First-principles data

Task: estimate the DFT (r2SCAN) result for scandium molybdenum silicide (Sc4MoSi3) (I4/mcm).
Answer: DOS(E_F) 0.70 per eV per atom